Simulation summary

cubic TiAl₃ by HSE06 (remark: doubtful: it includes the strain energy of another functional's geometry) => energy relative to the I4/mmm phase 29.77 meV per atom